Simulation summary

r2SCAN+rVV10 run on Cs3HF2 in I4/mmm finished: closest Cs–F contact distance = 2.96 Å, closest Cs–H contact distance = 3.01 Å
r2SCAN+U run on calcium manganate in R-3, at a temperature of 300 K finished: median mean free path of heat carriers = 38 nm, median group velocity of heat-carrying phonons = 4.1 km/s, thermal-conductivity-weighted median phonon lifetime = 9.5 ps
r2SCAN with spin–orbit coupling run on AgRhGeS4 in Imma, holes (remark: The undoped crystal's own electrons and holes change the coefficient by 10 μV/K or more up to 10¹⁹ per cm³ at 900 K, and the second set's often at heavier doping and lower temperature too. Those values hang on the gap, and on giving electrons and holes the same relaxation time. r2SCAN usually makes a gap too narrow. HSE06 gives these bands a gap of 1.52 eV) finished: thermoelectric power (TEP) at 900 K with doping of 1e+18 per cubic centimetre = 239 uV/K, thermoelectric power (TEP) at 900 K with doping of 1e+19 per cubic centimetre = 564 uV/K, thermoelectric power (TEP) at 900 K with doping of 1e+20 per cubic centimetre = 379 uV/K, thermoelectric power (TEP) at 900 K with doping of 1e+21 per cubic centimetre = 198 uV/K
r²SCAN run on YScSi4CN6 in P63mc finished: conduction-band density-of-states effective mass = 2.2 m₀, effective DOS Nc (T = 300 K) = 8.3e+19 per cm³, ΔE to next CB = 0.00 eV, hole effective mass mh* = 0.76 m₀, hole density-of-states effective mass = 0.99 m₀, effective density of states for holes at room temperature = 2.5e+19 per cm³